SiI3 [No. 148]; r²SCAN+D4; volume of the conventional unit cell (hexagonal axes) 1019 Å³; number of atoms in the cell 24; volume per atom 42.45 Å³
Ti2Se [No. 194]; HISS; unit cell volume 101.8 Å³; number of atoms in the cell 6; volume per atom 16.97 Å³
RhPt [R-3m]; PET-OMAD-S (machine-learned potential); cell volume (hexagonal axes, Z = 3) 85.19 Å³; volume per atom 14.20 Å³
EuZnAsF [No. 166]; r2SCAN; unit cell volume (hexagonal axes) 472.8 Å³; number of atoms in the cell 24
YCu2O4 [No. 15]; HSE06; cell volume (28 atoms) 303.2 Å³
FeNi [No. 166]; AM05; conventional cell volume (hexagonal axes) 64.32 Å³; number of formula units Z 3
Ga5N3As2 [No. 5]; SevenNet-0 (machine-learned potential); volume of the unit cell 326.3 Å³; number of atoms in the cell 20
MnCuZn6 [No. 123]; PBEsol (remark: doubtful: it relaxed to a cell whose proportions differ from the given one's by over 8%); unit cell volume 104.8 Å³; number of atoms in the cell 8
VCl3 [No. 148]; LAK; unit-cell volume (hexagonal axes, Z = 6) 559.2 Å³
BaAu5Sn2 [No. 71]; r2SCAN; volume of the unit cell (16 atoms) 376.6 Å³
chalcopyrite AgAlSe2; PBE; volume of the unit cell 404.2 Å³; number of formula units Z 4
SnZr3S2Se6 [No. 6]; PBE+D3(BJ); unit cell volume 290.1 Å³; number of atoms in the cell 12; volume per atom 24.18 Å³
Si19Te8 [No. 161]; r²SCANh; unit cell volume (hexagonal axes, 162 atoms) 3496 Å³; volume per atom 21.58 Å³
BaYCuTe3 [Cmcm]; r²SCAN+rVV10; volume of the unit cell 740.6 Å³; number of formula units Z 4
Fe2Rh5Pt [No. 139]; PBEsol; volume of the unit cell 213.4 Å³; number of formula units Z 2
Cu2SSe [R3m]; PBEsol; unit cell volume (hexagonal axes) 218.7 Å³; number of atoms in the cell 12
AlSe [C2/m]; rev-vdW-DF2; unit-cell volume 206.0 Å³; number of atoms in the cell 8
delta-GaSe [No. 186]; HSE06+D3; cell volume V 402.9 Å³; number of formula units Z 8
Ta2SiGe [No. 71]; AM05; unit cell volume 126.8 Å³; number of formula units Z 2
Lu3SnC [No. 221]; r²SCAN+rVV10; unit-cell volume (Z = 1) 104.4 Å³
ZrS2 [No. 141]; PBE+D3(BJ); conventional cell volume 273.7 Å³; number of formula units Z 4
Fe3Co2Pt [No. 164]; SevenNet-l3i5 (machine-learned potential); unit cell volume 72.87 Å³; number of formula units Z 1
WP8O14 [No. 166]; r2SCAN; unit cell volume (hexagonal axes, 69 atoms) 914.9 Å³
BaMgAg2In2 [P-3m1]; r²SCAN+SOC; volume of the unit cell (6 atoms) 159.5 Å³
ordered Nb3Mo0.25W0.75 [No. 139]; PBEsol; unit cell volume 540.5 Å³; number of atoms in the cell 32
Y6CoCu5 [No. 71]; r2SCAN; unit cell volume 494.9 Å³; number of formula units Z 2
SrGeS3 [No. 221]; r2SCAN; cell volume (5 atoms) 109.5 Å³
Pb4Ge7C5 [Pm]; PBEsol; unit cell volume (Z = 1) 307.9 Å³; volume per atom 19.24 Å³
Sn2SSe2Te [Pm]; rev-vdW-DF2; cell volume V 161.6 Å³; number of atoms in the cell 6
Ca2STe [No. 123]; HSE06; cell volume 112.5 Å³; number of formula units Z 1; volume per atom 28.13 Å³
Y2Au2Zn [No. 65]; r2SCAN; unit cell volume (10 atoms) 224.5 Å³
VSi [Pnma]; PBEsol; volume of the unit cell 102.7 Å³; number of formula units Z 4